DFT results

crystal & symmetry & method & result \\
\hline
Ni$_5$V & P4/mmm & r²SCAN & unit cell volume 65.20 Å³; number of atoms in the cell 6 \\
NbTa$_2$Hf & Immm & r²SCAN & conventional cell volume 151.5 Å³; number of formula units Z 2 \\